First-principles data

At the r²SCAN+rVV10 level, Ba2TeSe5 (Cm) (remark: without LO-TO splitting) shows a highest phonon wavenumber at q = 0 (without LO–TO splitting) of 225 cm⁻¹.
At the r²SCAN+rVV10 with HSE06 band edges level, a Cu-on-Mg antisite (Cu_Mg) in tetragonal Cu₂MgSnTe₄ (I4̄, No. 82) (in the growth that favours it most) shows a defect formation energy at mid-gap of 0.00 eV.
At the r2SCAN level, rhombohedral Ca₃Si₉B₃₆C (R3m, No. 160) shows a hydrostatic piezoelectric coefficient dh of 0.0 pC/N, a lowest principal piezoelectric d coefficient (E ∥ polar axis) of 0.0 pC/N, a maximum shear piezoelectric coefficient of 0.1 pC/N and a k²_max (thickness-shear mode) of 0.0 %.
According to PBEsol, ZrHfNbN3 (P3m1) (-2.25% biaxial strain in the (0001) plane) (remark: without LO-TO splitting) has a highest phonon wavenumber at q = 0 (without LO–TO splitting) of 563 cm⁻¹.
According to r2SCAN, hercynite (iron aluminate) has a site-resolved spin magnetic moment of Fe of 3.24 μ_B.
At the r²SCAN with HSE06 band edges level, F incorporated on the O sublattice (F_O) in tetragonal K₄Nb₈SiO₁₈(PO₄)₄ (P4̄m2, No. 115) (site 2g at 0 0.5 0.75, in the growth that favours it most) (remark: further charges may be stable; By its imaginary polar vibration the perfect crystal would distort at 0 K, and these numbers are for the undistorted form) shows a defect formation energy at mid-gap of -1.49 eV.
According to r²SCAN with HSE06 band edges, an Al vacancy defect (Vac_Al) in monoclinic Ca₃AlN₃ (P2₁/c, No. 14) (remark: further charges may be stable) has an ε(3+/+) − Ev of 1.19 eV, an Ec − ε(3+/+) of 2.45 eV, an ε(+/0) − Ev of 1.26 eV, an Ec − ε(+/0) of 2.38 eV, an ε(0/3-) − Ev of 1.64 eV and an Ec − ε(0/3-) of 2.00 eV.
According to HSE06, Co incorporated on the W site (Co_W) in a-O₇₅W₂₅ (mean over sites) (remark: this method missed its lab check; a learned potential made the glass; often inside a band) has a vertical trap level above the valence band edge for q = -2 → -3 of 3.58 eV and a -2 → -3 charge transition level below the conduction band bottom, atoms fixed in the relaxed structure of charge state -2 of 0.15 eV.
According to r²SCAN+rVV10, monoclinic K₃Ba₂NpS₆ (C2/m, No. 12) has an E_above_hull of 31 meV/atom, a cohesive energy of 4.41 eV per atom, a theoretical density of 3.81 g/cm3 and a SOC-corrected formation energy of -1.865 eV per atom.
At the r2SCAN level, BaSrSbCl (R3m) shows a formation energy of -1.86 eV per atom.
According to r2SCAN, MgPd4Pt4 (I4/mmm) has an electric field gradient Vzz at Mg of 0.22 ×10²¹ V/m², an electric field gradient asymmetry η at the magnesium nucleus of 0.00, an absolute value of eQV_zz/h at the magnesium nucleus of 1.04 MHz, a highest zero-field quadrupole resonance frequency of the Mg nuclei of 0.311 MHz and an electric field gradient Vzz at Pd of 1.39 ×10²¹ V/m².
At the PBEsol level, orthorhombic Al₃NP₂ (Imm2, No. 44) shows a formation energy of -0.73 eV per atom.